Calculated properties

SrGaSnH (P3m1, trigonal)
functional: DFT (r2SCAN)
cell volume V (4 atoms): 88.44 Å³

Ge₄SnSTe₄ (R-3m, rhombohedral)
functional: PET-OMAD-S (machine-learned potential)
unit cell volume (hexagonal axes, 30 atoms): 755.3 Å³

FrCs3CuBr3 (Amm2)
functional: vdW-DF2
unit cell volume: 832.1 Å³
number of formula units Z: 2

TiWCo₆ (P-6m2, hexagonal)
functional: DFT (PBEsol)
cell volume V (8 atoms): 88.46 Å³
volume per atom: 11.06 Å³

Ba₂CaCdTi₂Se₈ (Pm, monoclinic)
functional: DFT (PBEsol)
cell volume (Z = 1): 384.6 Å³
volume per atom: 27.47 Å³

InGaAlP₃ (Cc, monoclinic)
functional: DFT (r2SCAN)
unit cell volume (24 atoms): 528.6 Å³

Pd₃InSi₄ (P6/mmm, hexagonal)
functional: DFT (r2SCAN)
unit cell volume (Z = 1): 162.0 Å³

LaPbSbO₆ (P312, trigonal)
functional: vdW-DF-cx
unit cell volume (9 atoms): 138.0 Å³

C15 ZrCo₂
functional: DFT (r2SCAN)
unit cell volume (24 atoms): 334.8 Å³
volume per atom: 13.95 Å³

Ge3C (P-6m2)
functional: DFT (r2SCAN)
volume of the conventional unit cell (8 atoms): 139.2 Å³

HoMn₁₂ (I-4m2, tetragonal)
functional: DFT (r2SCAN)
unit cell volume: 411.3 Å³
number of formula units Z: 2
volume per atom: 15.82 Å³

Ir₂ZnSi (P4/mmm, tetragonal)
functional: DFT (r2SCAN)
unit-cell volume: 53.36 Å³
number of formula units Z: 1

KNaBi₈O₁₂I₂ (Immm, orthorhombic)
functional: DFT (PBE)
conventional cell volume (48 atoms): 1302 Å³

wurtzite cadmium(II) telluride (P6₃mc, hexagonal)
functional: DFT-LDA
unit cell volume: 134.3 Å³
number of formula units Z: 2
volume per atom: 33.57 Å³

GaCr₃O₆ (R3, rhombohedral)
functional: hybrid DFT (HSE06)
conventional cell volume (hexagonal axes): 289.2 Å³
number of formula units Z: 3

epsilon-indium(II) selenide
functional: CHGNet 0.3.0+D3(BJ) (machine-learned potential)
unit-cell volume: 232.9 Å³
number of formula units Z: 4

Fe₂SnBi₃O₈ (Ama2, orthorhombic)
functional: PBE+U
unit-cell volume (Z = 4): 936.9 Å³
volume per atom: 16.73 Å³

AuAsSe₄ (P-1, triclinic)
functional: rVV10
volume of the conventional unit cell: 350.7 Å³
number of formula units Z: 2

Ti₂VC₃ (P-3m1, trigonal)
functional: hybrid DFT (HSE06)
cell volume: 56.95 Å³
number of atoms in the cell: 6

CuAu-I GaAlAs₂
functional: GFN1-xTB (tight binding)
unit-cell volume: 91.20 Å³
number of formula units Z: 1

Ga₃AlPAs₃ (R3m, rhombohedral)
functional: PET-MAD-S 1.6+D3(BJ) (machine-learned potential)
cell volume V (hexagonal axes): 523.9 Å³
number of atoms in the cell: 24
volume per atom: 21.83 Å³

MgZn₂S₃ (P6₃mc, hexagonal)
functional: PET-OMat-S+D3(BJ) (machine-learned potential)
volume of the conventional unit cell (Z = 2): 244.7 Å³

GeSi₂N₄ (Pm, monoclinic)
functional: PET-OMAD-S (machine-learned potential)
unit cell volume: 155.3 Å³
number of formula units Z: 2

In3Al4P4As3 (R3m)
functional: hybrid DFT (HSE06)
unit cell volume (hexagonal axes): 995.1 Å³
number of atoms in the cell: 42

ZrMo₅ (C2/m, monoclinic)
functional: DFT (r2SCAN)
cell volume (Z = 2): 197.6 Å³

Ni₇Zn (Fm-3m, cubic)
functional: DFT (PBEsol)
unit-cell volume (32 atoms): 339.2 Å³
volume per atom: 10.60 Å³

Cu₂InGaSe₂Te₂ (C2, monoclinic)
functional: SevenNet-l3i5 (machine-learned potential)
cell volume V (16 atoms): 427.2 Å³

Nb₂RuCo₃ (R-3m, rhombohedral)
functional: MACE-MPA-0 (machine-learned potential)
volume of the conventional unit cell (hexagonal axes): 241.7 Å³
number of atoms in the cell: 18

SnO₂ (stannic oxide) (P6₃/mmc, hexagonal)
functional: revTPSS
conventional cell volume (Z = 4): 350.2 Å³

Hf₄S₂Se₅Te (P3m1, trigonal)
functional: rev-vdW-DF2
unit cell volume: 295.8 Å³
number of formula units Z: 1

HfPd5 (F-43m)
functional: DFT (PBEsol)
volume of the conventional unit cell: 377.7 Å³
number of atoms in the cell: 24

marshite (cuprous iodide)
functional: r²SCAN+rVV10
unit cell volume: 213.9 Å³
number of atoms in the cell: 8
volume per atom: 26.74 Å³